We ran B3LYP on Ag2AlBO4 (space group I-4, #82) and found that its unit cell volume is 179.2 Å³, its number of atoms in the cell is 16 and its volume per atom is 11.20 Å³.
We ran DFT (PBE) on tetragonal calcium disilicide and found that its volume of the unit cell is 249.1 Å³, its number of formula units Z is 4 and its volume per atom is 20.75 Å³.
When YIn3Al2N6 (space group Cm) is calculated with rev-vdW-DF2, the volume of the conventional unit cell (Z = 2) is 345.2 Å³.
When Tb18DyOs35Si36 (space group C2, #5) is calculated with r2SCAN meta-GGA, the volume of the unit cell is 3037 Å³ and the number of formula units Z is 2.
When C14H18Ag2I4N2 (space group P-1, #2) is calculated with r2SCAN+rVV10, the unit cell volume is 524.0 Å³ and the number of atoms in the cell is 40.
When La3Ti4O12 (space group Amm2, #38) is calculated with r2SCAN+rVV10, the unit cell volume (38 atoms) is 467.4 Å³ and the volume per atom is 12.30 Å³.
When CoPd (space group Pm) is calculated with MEAM (force field), the volume of the unit cell is 104.6 Å³ and the number of atoms in the cell is 8.
We ran DFT (PBEsol) on WTiC (space group P-3m1, #164) and found that its volume of the unit cell (Z = 2) is 74.27 Å³.
When HfTi2C (space group C2/m, #12) is calculated with r2SCAN meta-GGA, the conventional cell volume (Z = 4) is 253.0 Å³.
We ran r2SCAN meta-GGA on HfV4C4P (space group I4/mmm, #139) and found that its conventional cell volume is 221.1 Å³ and its number of atoms in the cell is 20.
When Pd15AuIn4 (space group P4/mmm, #123) is calculated with r2SCAN meta-GGA, the unit cell volume (Z = 1) is 317.6 Å³.
We ran DFT-LDA on Fe3NiB2 (space group Fmm2) and found that its unit-cell volume is 199.4 Å³ and its number of formula units Z is 4.
When TiReS2Se2 (space group P-6m2, #187) is calculated with rev-vdW-DF2, the volume of the conventional unit cell is 118.9 Å³ and the number of formula units Z is 1.
We ran TPSS on K5H4F (space group R-3m, #166) and found that its conventional cell volume (hexagonal axes, 30 atoms) is 666.6 Å³.
When Ba2ZrTiO6 (space group P4mm, #99) is calculated with DFT (PBEsol), the unit-cell volume is 136.9 Å³ and the number of formula units Z is 1.
When Au3Ag (space group P-6m2, #187) is calculated with PET-MAD-S 1.6 (machine-learned potential), the conventional cell volume is 70.98 Å³ and the number of formula units Z is 1.